Simulation summary

Ge$_3$SeTe$_2$ (Pmmn, No. 59) (under biaxial strain of +2% in the (100) plane) was studied in DFT-HSE06, where its a equals 4.122 Å, its unit-cell parameter b equals 12.67 Å, its c-axis lattice parameter equals 6.133 Å, its density equals 5.725 g/cc, its mean nearest-neighbour distance equals 2.695 Å and its shortest Ge nearest-neighbour distance equals 2.491 Å.
Within DFT-r2SCAN, AuMnZr$_6$ (I4/mmm, No. 139) is found to have a B$_0$ of 100 GPa.
ZrTa2C3 (Immm) was studied in DFT-r2SCAN, where its width of the photon-energy range with hyperbolic dispersion equals 0.00 eV and its average interband ε₂ between 800 and 2500 nm equals 15.
Within r2SCAN with HSE06 band edges, $\mathrm{Va_{Cl}}$ in VCa$_2$O$_4$Cl (Pbcm, No. 57) (remark: further charges may be stable) is found to have a photoluminescence linewidth at room temperature for recombination of a valence-band hole with the defect in charge state 0 of 0.70 eV.